Calculated properties

| compound | symmetry | system | functional | remark | result |
|---|---|---|---|---|---|
| TiTa2Mo | Fm-3m | - | r2SCAN meta-GGA | - | electron-phonon coupling constant λ 1.167; electrons' mean free path at 300 K 2.084 nm |
| WMoSiGe3 | Cm | - | r2SCAN meta-GGA | - | electron-phonon coupling constant λ 0.115; electrons' mean free path at 300 K 24.66 nm |
| Ti4AuIn3 | P4/mmm | - | DFT (PBEsol) | doubtful | electron-phonon coupling constant λ 0.350 |
| SrCaZnGa | F-43m | fixed SrCaMgGa cell | r2SCAN meta-GGA | - | electron-phonon coupling constant λ 0.662; electrons' mean free path at 300 K 4.548 nm |
| Zr2CS MAX phase | P63/mmc | -3% biaxial strain in the (10-10) plane | r2SCAN meta-GGA | - | electron-phonon coupling constant λ 0.156; electrons' mean free path at 300 K 21.33 nm |
| HfZrSi2 | Amm2 | on the lattice of HfZrGa2 | r2SCAN meta-GGA | - | electron-phonon coupling constant λ 0.202; electrons' mean free path at 300 K 13.70 nm |
| TaV3CN | Cm | - | DFT (PBEsol) | doubtful: the cells may differ in a second way, such as a distortion that only some of them made, so their differences needn't come from the stated change | electron-phonon coupling constant λ 0.322; electrons' mean free path at 300 K 6.384 nm |
| D03 Mg3Y | Fm-3m | - | r2SCAN meta-GGA | - | electron-phonon coupling constant λ 0.249; electrons' mean free path at 300 K 11.79 nm |